We ran MACE-MPA-0 (machine-learned potential) on PdAuAl2 in #164 and found that its cell volume V (Z = 1) is 71.02 Å³ and its volume per atom is 17.75 Å³.

We ran HSE06 on Zn6S5O in #6 and found that its unit-cell volume (12 atoms) is 221.6 Å³.

We ran r²SCAN on Ni2PdZn2 in #139 and found that its unit cell volume (Z = 2) is 122.7 Å³.

We ran PBEsol on YGe in #62 and found that its unit cell volume is 176.0 Å³ and its number of atoms in the cell is 8.